{"formula": "calcium ferrite-type V2NaO4", "xc": "r2SCAN+U", "unit-cell volume (28 atoms) [Å³]": 283.6}
{"formula": "tetragonal ZnMnO2", "sg": "P-4m2", "xc": "rigid-ion Morse (force field)", "unit-cell volume [Å³]": 50.88, "number of atoms in the cell": 4}
{"formula": "tetragonal SnPbSe2", "sg": "P4/mmm", "xc": "r2SCAN", "unit-cell volume (Z = 1) [Å³]": 113.7}
{"formula": "cubic SnRbCsCl6", "sg": "F-43m", "xc": "MACE-MPA-0 (machine-learned potential)", "unit-cell volume (Z = 4) [Å³]": 1196}
{"formula": "monoclinic ZrHf2ScAs4", "sg": "P2/m", "xc": "r2SCAN", "unit-cell volume [Å³]": 159.9, "number of formula units Z": 1, "volume per atom [Å³]": 19.99}
{"formula": "tetragonal Cu2NiFe", "sg": "I-4m2", "xc": "LDA", "unit-cell volume (Z = 2) [Å³]": 85.26, "volume per atom [Å³]": 10.66}
{"formula": "monoclinic potassium cobalt formate", "sg": "C2/c", "xc": "r2SCAN+U", "unit-cell volume (56 atoms) [Å³]": 656.3}
{"formula": "rhombohedral ZrAl2BaO6", "sg": "R32", "xc": "MACE-MPA-0+D3(BJ) (machine-learned potential)", "unit-cell volume (hexagonal axes) [Å³]": 330.0, "number of formula units Z": 3, "volume per atom [Å³]": 11.00}
{"formula": "tetragonal Al2RuNi", "sg": "P4/mmm", "xc": "r2SCAN", "unit-cell volume [Å³]": 50.32, "number of formula units Z": 1}
{"formula": "orthorhombic Al5AsTeSe3", "sg": "Imm2", "xc": "r2SCAN", "unit-cell volume [Å³]": 417.4, "number of atoms in the cell": 20, "volume per atom [Å³]": 20.87}
{"formula": "SrMgO2", "sg": "P4/mmm", "xc": "r2SCAN+D3(BJ)-ATM", "unit-cell volume (4 atoms) [Å³]": 55.34, "volume per atom [Å³]": 13.83}
{"formula": "rhombohedral Sn2Nb3Ti3", "sg": "R32", "xc": "r2SCAN", "unit-cell volume (hexagonal axes) [Å³]": 439.0, "number of atoms in the cell": 24, "volume per atom [Å³]": 18.29}
{"formula": "rhombohedral KTaB2O6", "sg": "R-3m", "xc": "r2SCAN", "unit-cell volume (hexagonal axes, Z = 3) [Å³]": 377.1}
{"formula": "LiAgMgSiSe3Te", "sg": "P1", "xc": "MACE-MPA-0 (machine-learned potential)", "unit-cell volume (8 atoms) [Å³]": 211.8, "volume per atom [Å³]": 26.47}
{"formula": "orthorhombic CuInS", "sg": "Cmme", "xc": "PBE", "unit-cell volume [Å³]": 344.9, "number of formula units Z": 4}
{"formula": "orthorhombic Cu2Si2PN5", "sg": "Cmc21", "xc": "r2SCAN", "unit-cell volume (Z = 4) [Å³]": 394.4, "volume per atom [Å³]": 9.860}
{"formula": "monoclinic AgLiSe", "sg": "P21", "xc": "PET-OMat-S (machine-learned potential)", "unit-cell volume (Z = 4) [Å³]": 230.7}
{"formula": "Nb2CN", "sg": "P63/mmc", "xc": "MACE-MPA-0 (machine-learned potential)", "unit-cell volume (Z = 2) [Å³]": 89.92}
{"formula": "hexagonal titanium(IV) telluride", "sg": "P63mc", "xc": "rVV10", "unit-cell volume (6 atoms) [Å³]": 170.3}
{"formula": "tetragonal In4NP3", "sg": "P-4m2", "xc": "GFN1-xTB (tight binding)", "unit-cell volume [Å³]": 192.9, "number of atoms in the cell": 8}
{"formula": "tetragonal RbF2", "sg": "I4/mmm", "xc": "PET-MAD-S 1.6 (machine-learned potential)", "unit-cell volume [Å³]": 114.5, "number of atoms in the cell": 6, "volume per atom [Å³]": 19.08}
{"formula": "NbSiSb", "sg": "P4/nmm", "xc": "PET-OMat-S (machine-learned potential)", "unit-cell volume (6 atoms) [Å³]": 111.5}
{"formula": "As2Se2S", "sg": "C2/m", "xc": "r2SCAN+rVV10", "unit-cell volume (20 atoms) [Å³]": 474.2}
{"formula": "tetragonal Pd3W2Nb", "sg": "P4/mmm", "xc": "r2SCAN+SOC", "unit-cell volume (Z = 1) [Å³]": 92.47}
{"formula": "triclinic strontium magnesium tungstate", "sg": "P-1", "xc": "PBEsol", "unit-cell volume (10 atoms) [Å³]": 122.5}
{"formula": "RuIr2Ga4Sn", "sg": "Pnn2", "xc": "r2SCAN", "unit-cell volume [Å³]": 503.0, "number of atoms in the cell": 32, "volume per atom [Å³]": 15.72}
{"formula": "NaCaBeCl5", "sg": "C2/c", "xc": "r2SCAN+rVV10", "unit-cell volume [Å³]": 786.6, "number of formula units Z": 4}
{"formula": "hexagonal Co4FePa", "sg": "P-6m2", "xc": "OFR2", "unit-cell volume (Z = 1) [Å³]": 78.96, "volume per atom [Å³]": 13.16}
{"formula": "tetragonal GaCa2BaO4F", "sg": "I4/mcm", "xc": "r2SCAN", "unit-cell volume (36 atoms) [Å³]": 493.8, "volume per atom [Å³]": 13.72}
{"formula": "orthorhombic ordered SnTe0.5Se0.5", "sg": "Pmc21", "xc": "r2SCAN+rVV10", "unit-cell volume [Å³]": 240.4, "number of atoms in the cell": 8}
{"formula": "cubic AlCo2Mn", "sg": "Pm-3m", "xc": "PET-OMat-S (machine-learned potential)", "unit-cell volume (Z = 4) [Å³]": 185.1}
{"formula": "tetragonal ZrCa3N4", "sg": "I4/mmm", "xc": "r2SCAN+rVV10", "unit-cell volume [Å³]": 225.6, "number of atoms in the cell": 16}